When the (100) surface of Sc2ZrIn in I4/mmm (8.8 Å film) is calculated with HSE06, the electronic density of states near the Fermi level (within about 0.2 eV) is 1.258 states/eV per atom.
When Hf2NbTe in P4/mmm is calculated with r2SCAN, the Nb NQCC (absolute value) is 132 MHz, the Nb NQR frequency ν_NQR (highest line) is 21.9 MHz, the V_zz at the Te nucleus is 18.4 ×10²¹ V/m² and the asymmetry parameter of the electric field gradient at Te is 0.00.
When Ti6MoCo5 in Immm is calculated with r2SCAN, the Drude plasma energy ħΩ_p is 3.35 eV, the root-mean-square Fermi velocity is 3.39 ×10⁵ m/s, the ρ·λ is 16.1 ×10⁻¹⁶ Ω m², the smallest principal plasma frequency is 3.30 eV, the plasma frequency along the direction where it is highest is 3.44 eV and the resistivity–mean free path product along the best axis is 15.3 ×10⁻¹⁶ Ω m².
When S on O's site in monoclinic Y2O3 in C2/m (site 2a at 0 0 0, in the growth that favours it most) is calculated with r²SCAN with HSE06 band edges (remark: further charges may be stable), the ΔE_f(q = -2) with the Fermi energy at the VBM is 12.02 eV.